First-principles data

When trigonal RbGeSbBr₆ (P312) is calculated with MS-B86bl, the cell volume is 378.7 Å³ and the number of atoms in the cell is 9.
We ran DFT (r2SCAN) on Ca2PtB10 (Pbam) and found that its cell volume is 274.0 Å³ and its number of atoms in the cell is 26.
When BAlSb2 (P3m1) is calculated with PET-OMat-S (machine-learned potential), the cell volume is 96.41 Å³ and the number of formula units Z is 1.
We ran DFT (PBEsol) on tetragonal LaHoO₂Te (P4/mmm) and found that its cell volume (10 atoms) is 198.9 Å³.
We ran MACE-MPA-0+D3(BJ) (machine-learned potential) on monoclinic BaPbZr₂O₆ (Cm) (remark: doubtful) and found that its cell volume is 301.4 Å³, its number of formula units Z is 2 and its volume per atom is 15.07 Å³.
When tetragonal Ba₃CdZnSc₂As₂O₅ (I-4m2) is calculated with DFT (r2SCAN), the cell volume (Z = 2) is 513.0 Å³.
When SnGeTe2 (R-3m) is calculated with DFT (PBEsol), the cell volume (hexagonal axes) is 340.1 Å³ and the number of formula units Z is 3.
When tetragonal zirconium germanate (I4₁/a) is calculated with DFT (PBEsol), the cell volume (24 atoms) is 249.6 Å³.
We ran DFT (r2SCAN) on trigonal NaAgRuCl₆ (P-31c) and found that its cell volume is 421.2 Å³ and its number of atoms in the cell is 18.
When tetragonal lithium indium oxide (I4₁/amd) is calculated with RPBE, the cell volume is 190.7 Å³, the number of formula units Z is 4 and the volume per atom is 11.92 Å³.
We ran DFT (r2SCAN) on hexagonal TaSnSe₂ (P-6m2) and found that its cell volume (Z = 1) is 94.65 Å³ and its volume per atom is 23.66 Å³.
When Ir2ZrSn (P63/mmc) is calculated with DFT (r2SCAN), the cell volume (Z = 2) is 145.8 Å³.
We ran DFT (r2SCAN) on orthorhombic PrPd₂Si (Pnma) and found that its cell volume is 300.3 Å³ and its number of atoms in the cell is 16.
When orthorhombic Er₃Ni₆Sn₅ (Immm) is calculated with DFT (r2SCAN), the cell volume is 499.8 Å³ and the number of atoms in the cell is 28.
We ran hybrid DFT (HSE06) on tetragonal Na₂N₃I (P4/mbm) and found that its cell volume is 232.3 Å³ and its number of formula units Z is 2.
When rhombohedral BiInSb₂Te₆ (R3m) is calculated with PBE+D3(BJ), the cell volume (hexagonal axes, Z = 3) is 950.3 Å³.